DFT results

According to r²SCAN+rVV10, NpNa₂GeTe₄ (space group P2/m) has a spacing between the uppermost valence band and the next one of like spin of 0.00 eV.